Calculated properties

Q: What does GAM give for MgCdScN [R3m]?
A: The formation energy from the elements is 0.2 eV atom⁻¹.

Q: What does r²SCAN+rVV10 give for PaV3O6 [R3]?
A: The formation energy from the elements is -2.9 eV atom⁻¹.

Task: estimate the DFT-r2SCAN result for titanium nitride (TiN) [P-6m2].
Answer: formation energy from the elements -1.6 eV atom⁻¹
In the lab, TiN (cubic, Fm-3m) shows a formation enthalpy of -338 kJ/mol (298 K).

Q: What does DFT-r2SCAN give for Sc3GaAl4N8 [Cm]?
A: The formation energy from the elements is -1.6 eV atom⁻¹.

Q: What does r²SCAN+rVV10 give for Cs3YSc2Te6 [C2/m]?
A: The formation energy from the elements is -1.5 eV atom⁻¹.

Task: estimate the DFT-r2SCAN result for Y4Co7Si6 [Im-3m].
Answer: formation energy from the elements -0.6 eV atom⁻¹

Task: estimate the r²SCAN+rVV10 result for KTl3In2Cl6 [C2/m].
Answer: formation energy from the elements -1.3 eV atom⁻¹

Task: estimate the PET-OMat-S (machine-learned potential) result for Ti2MoSi2 [P4/mbm].
Answer: formation energy from the elements -0.7 eV atom⁻¹

Q: What does DFT-r2SCAN give for LiAuAl [P63/mmc]?
A: The formation energy from the elements is -0.5 eV atom⁻¹.

Q: What does DFT-r2SCAN give for SrAuP [I-4m2]?
A: The formation energy from the elements is -1.0 eV atom⁻¹.

Q: What does DFT-r2SCAN give for HfTaMn [Imma]?
A: The formation energy from the elements is -0.1 eV atom⁻¹.

Task: estimate the DFT-HSE06 result for Ba3FeSn2O9 [P-3m1].
Answer: formation energy from the elements -2.1 eV atom⁻¹

Task: estimate the DFT-r2SCAN result for Zr6IrPt [I4/mmm].
Answer: formation energy from the elements -0.5 eV atom⁻¹

Task: estimate the DFT-r2SCAN result for La2V3Ge4 [P21/c].
Answer: formation energy from the elements -0.6 eV atom⁻¹

Q: What does r²SCAN+rVV10 give for C10H8I4N2Pd [P21/c]?
A: The formation energy from the elements is 0.0 eV atom⁻¹.

Q: What does DFT-r2SCAN give for KLaRuH6 [F-43m]?
A: The formation energy from the elements is -0.5 eV atom⁻¹.

Q: What does DFT-r2SCAN give for Sr2Ti2As2OF2 [I4/mmm]?
A: The formation energy from the elements is -2.6 eV atom⁻¹.

Q: What does r²SCAN+rVV10 give for ScIn2S4 [C2/m]?
A: The formation energy from the elements is -1.2 eV atom⁻¹.

Q: What does DFT-r2SCAN give for Na2MgZn2Se4 [C2/m]?
A: The formation energy from the elements is -1.1 eV atom⁻¹.

Q: What does DFT-PBEsol give for Ca2RhAl3 [R-3m]?
A: The formation energy from the elements is -0.5 eV atom⁻¹.

Task: estimate the DFT-r2SCAN result for Sr2La4Sn3O2 [I4/mmm].
Answer: formation energy from the elements -1.7 eV atom⁻¹

Task: estimate the DFT-r2SCAN result for Cu2Au3Zn4 [C2/m].
Answer: formation energy from the elements -0.2 eV atom⁻¹

Q: What does DFT-r2SCAN give for Sc4SnGeC [Cmcm]?
A: The formation energy from the elements is -0.9 eV atom⁻¹.

Q: What does DFT-HSE06 give for KYMnWO6 [P21]?
A: The formation energy from the elements is -2.5 eV atom⁻¹.